r2SCAN meta-GGA gives Ba3Zn2In3 in Cmcm, orthorhombic a second-order elastic constant C11 of 51.6 GPa, a second-order elastic constant C12 of 25.1 GPa, a second-order elastic constant C13 of 12.2 GPa, a second-order elastic constant C22 of 44.6 GPa, a second-order elastic constant C23 of 16.4 GPa and a second-order elastic constant C33 of 65.5 GPa. r²SCAN+U+rVV10 and HSE06 predicts that Fe(H2PO4)2·2H2O in P2_1/c, monoclinic has a wavenumber of the most intense infrared band of 3050 cm^-1, an integrated molar absorption coefficient of the strongest IR band of 5123 km/mol, a ΣI_IR of 27433 km/mol and a highest longitudinal-optic (LO) polar mode frequency of 3411 cm^-1. r²SCAN+D3(BJ) gives an isolated sheet of Pd2Te2SeS in P3m1, trigonal (3L) a cleavage energy of 0.9 J m-2. r2SCAN meta-GGA predicts that Mg3ReN4 in Pmn2_1, orthorhombic has an avg. Bader vol. (Mg) of 5.4 Å3, an avg. Bader vol. (Re) of 13.2 Å3 and an avg. Bader vol. (N) of 18.4 Å3. r²SCAN+U predicts that Ca2FeO4 in I4_1/acd, tetragonal has a net magnetization of 0.6 μB/atom. r2SCAN meta-GGA gives MnP-type MoAs in Pnma, orthorhombic an average Bader charge of Mo of 0.71 e and an average Bader charge of As of -0.71 e. r²SCAN+U predicts that CoSnTa2O8 in C2/c, monoclinic has a G-modulus of 82 GPa and a Young's modulus of 216 GPa. r²SCAN with HSE06 band edges gives a Pb vacancy defect in AgPbAsS3 in P2_1/c, monoclinic (remark: further charges may be stable) a charge-state transition level (2+/2−) referenced to the VBM of 0.53 eV and a charge-state transition level (2+/2−) under the CBM of 1.56 eV. r2SCAN meta-GGA predicts that MgCr2O7 in P2_1, monoclinic has a density of 2.78 g/cc. r2SCAN meta-GGA gives Sn-119 Moessbauer spectrometry of Ba2MgSn7 in P-4m2, tetragonal an average isomer shift relative to CaSnO3 or SnO2 of 2.45 mm/s. r²SCAN+SOC predicts that BaSrPdO3 in C2/m, monoclinic has a VB spin splitting of 0.00 meV, a linear spin-splitting coefficient for holes of 0.00 eV Å, a conduction-band spin splitting of 0.00 meV and a linear spin-splitting coefficient of the conduction band of 0.00 eV Å. r²SCAN+U predicts that FeIn2SnO6 in P1, triclinic has a principal EFG component Vzz at the Fe site of 17.6 ×10²¹ V/m², a ηQ(Fe) of 0.08, a principal EFG component Vzz at the Sn site of 3.47 ×10²¹ V/m² and a ηQ(Sn) of 0.46. r2SCAN meta-GGA predicts that NbMo2GaB4 in Pmmm, orthorhombic has a mean atomic volume of 10 Å^3/atom. r²SCAN+rVV10 predicts that amorphous Ge13Te52S35 (remark: a learned potential made the glass) has a cv (harmonic, 500 K) of 0.279 J/g·K and a cv (harmonic, 600 K) of 0.281 J/g·K. r2SCAN meta-GGA gives Cs2Li14Pb3O14 in Immm, orthorhombic an average on-site IFC (Cs) of 56 N/m, an average on-site IFC (Li) of 84 N/m, an average on-site IFC (Pb) of 341 N/m and an average on-site IFC (O) of 144 N/m. r2SCAN meta-GGA gives Mg5Rh2Pd in Pbam, orthorhombic a plasma frequency ωp of 4.02 eV, a Fermi-surface rms average of vF of 4.79 ×10⁵ m/s, an interconnect figure of merit ρλ of 15.9 ×10⁻¹⁶ Ω m², a minimum plasma frequency of 3.53 eV, a largest intraband plasma frequency of 4.51 eV and a resistivity × MFP along the best axis of 13.8 ×10⁻¹⁶ Ω m².